Calculated properties

LDA run on WMo3O8 [P2/m] finished: unit cell volume = 128.1 Å³, number of formula units Z = 1
GFN1-xTB (tight binding) run on In2Ga5P7 [R3m] finished: volume of the conventional unit cell (hexagonal axes) = 977.2 Å³, number of formula units Z = 3, volume per atom = 23.27 Å³
r2SCAN+U run on AgVO2(TeO3) [Pbcm] finished: volume of the conventional unit cell (Z = 4) = 448.3 Å³, volume per atom = 14.01 Å³
LDA run on rutile GeO2 finished: unit cell volume = 56.37 Å³, number of formula units Z = 2, volume per atom = 9.395 Å³
MACE-MPA-0 (machine-learned potential) run on Zr3TiGe2 [Fmm2] finished: volume of the conventional unit cell = 460.4 Å³, number of formula units Z = 4
PET-OMAD-S+D3(BJ) (machine-learned potential) run on InAlSb2 [R3m] finished: unit-cell volume (hexagonal axes, 12 atoms) = 367.5 Å³
BLYP run on alpha-GeTe finished: cell volume (hexagonal axes) = 204.7 Å³, number of atoms in the cell = 6, volume per atom = 34.11 Å³
r2SCAN+rVV10+SOC run on WSe3 [Im-3] finished: unit cell volume = 707.5 Å³, number of atoms in the cell = 32, volume per atom = 22.11 Å³